Simulation summary

Compound  Symmetry  Theory  Remark  Result
Sc3AsO6  P-3m1  r2SCAN+rVV10  -  conventional cell volume (10 atoms) 124.0 Å³
hexagonal Ge1 Pt2  No. 194  PBEsol  -  conventional cell volume 91.87 Å³; number of formula units Z 2
orthorhombic Ta14 Ti1 W1  No. 65  r²SCAN  -  conventional cell volume (Z = 2) 570.2 Å³
cubic Pt1 Rh1  No. 221  r²SCAN  -  conventional cell volume 29.59 Å³; number of atoms in the cell 2; volume per atom 14.80 Å³
trigonal Ru3 Y1 Zr2  No. 164  r²SCAN  -  conventional cell volume (6 atoms) 108.0 Å³
monoclinic barium titanate (BaTiO₃)  No. 11  PET-OMAD-S (machine-learned potential)  -  conventional cell volume (10 atoms) 189.5 Å³
monoclinic Hf2 O8 Ti1 Zr1  No. 12  PBEsol  -  conventional cell volume 286.0 Å³; number of formula units Z 2
tetragonal Ag1 Ga2 Na1 S4  No. 82  MACE-MPA-0+D3(BJ) (machine-learned potential)  -  conventional cell volume 350.9 Å³; number of formula units Z 2
monoclinic Cl3 Ga1 Na1  No. 14  r2SCAN+rVV10  -  conventional cell volume (Z = 4) 522.0 Å³
tetragonal Co1 In2  No. 123  MS1  -  conventional cell volume (3 atoms) 57.13 Å³
tetragonal Cu1 Pd1 Ti8 Zn2  No. 139  PET-OMAD-S (machine-learned potential)  -  conventional cell volume (Z = 2) 372.0 Å³; volume per atom 15.50 Å³
TiTaCu5Pt  Pmm2  PET-MAD-S 1.6 (machine-learned potential)  -  conventional cell volume (Z = 1) 108.7 Å³
Ba2GdNbO6  I4/m  BLYP  -  conventional cell volume (20 atoms) 323.0 Å³
Mo2S3Se  P1  r2SCAN+D3(BJ)  -  conventional cell volume 110.8 Å³; number of formula units Z 1
In5P2Sb3  Imm2  PBEsol  -  conventional cell volume 610.1 Å³; number of formula units Z 2; volume per atom 30.51 Å³
full-Heusler Ni₂HfSn  No. 225  BEEF-vdW  -  conventional cell volume (Z = 4) 250.6 Å³
monoclinic Al3 Cd1 In1 O8 Zn1  No. 8  Hartree-Fock  -  conventional cell volume 304.3 Å³; number of formula units Z 2; volume per atom 10.87 Å³
V5Mn2Zn3  Pmmm  r²SCAN  -  conventional cell volume (20 atoms) 274.6 Å³
rhombohedral F6 Na1 Rb2 Yb1  No. 148  r²SCAN  -  conventional cell volume (hexagonal axes) 506.1 Å³; number of atoms in the cell 30
Ga2Al2GeSb2Te  P222  r2SCAN+rVV10  -  conventional cell volume (32 atoms) 883.5 Å³
Al5Ga3P4As4  P1  HSE06  -  conventional cell volume 278.0 Å³; number of atoms in the cell 16
monoclinic Ag1 Ru5 W4  No. 12  PBEsol  -  conventional cell volume 290.8 Å³; number of atoms in the cell 20
LuBr3  R-3c  r²SCAN  -  conventional cell volume (hexagonal axes, 24 atoms) 764.6 Å³
monoclinic Nb2 P1 Rb1 Se10  No. 7  r2SCAN+rVV10  -  conventional cell volume 750.4 Å³; number of atoms in the cell 28
tetragonal Cd1 Ge2 Mg1 O4  No. 99  r²SCAN  -  conventional cell volume 120.0 Å³; number of formula units Z 1; volume per atom 15.00 Å³
Mo4Fe2C  Fd-3m  r²SCAN  -  conventional cell volume (Z = 16) 1459 Å³; volume per atom 13.03 Å³
Sr2LaRuO6  R-3  HSE06  not the ground state  conventional cell volume (hexagonal axes, 30 atoms) 439.8 Å³
orthorhombic Cu1 Ga6  No. 63  r²SCAN  -  conventional cell volume 478.2 Å³; number of formula units Z 4
orthorhombic As1 Cd1  No. 61  PBEsol  -  conventional cell volume (16 atoms) 373.9 Å³
orthorhombic Mn1 Nb5  No. 65  r2SCAN-L  -  conventional cell volume (12 atoms) 202.5 Å³; volume per atom 16.87 Å³
Cu3AsSe3S  Cm  r²SCAN  -  conventional cell volume 328.6 Å³; number of formula units Z 2
monoclinic Lu1 Pa2 Pt5 Sc2  No. 11  r²SCAN  -  conventional cell volume 412.0 Å³; number of atoms in the cell 20